DFT results

Formula & Space group & Functional & Remark & Result \\
\hline
orthorhombic InV2O5 & Cmcm, orthorhombic & Boltzmann equation in r²SCAN & without scattering by electrons or spins; metallic, and in good metals electrons carry most of the heat; the lattice part leaves out scattering by electrons, so may be too high & max/min LTC anisotropy at 300 K (DFT-r2SCAN + BTE) 1.38; r2SCAN BTE phonon thermal conductivity κ_ph in the direction of poorest heat conduction at 300 K 3.77 W/mK; Tr(κ_L)/3 at 300 K from DFT (r2SCAN) and the Boltzmann transport equation 4.45 W/mK; direction-averaged κ_L (r2SCAN, 300 K, 50 nm grains) 2.8 W/mK \\
tetragonal MgMnTe2 & P-4m2, tetragonal & Boltzmann equation in r²SCAN & without scattering by spins & max/min LTC anisotropy at 300 K (DFT-r2SCAN + BTE) 1.07; r2SCAN BTE phonon thermal conductivity κ_ph in the direction of poorest heat conduction at 300 K 12.23 W/mK; mean phonon thermal conductivity at 300 K calculated with the r2SCAN functional 12.5 W/mK \\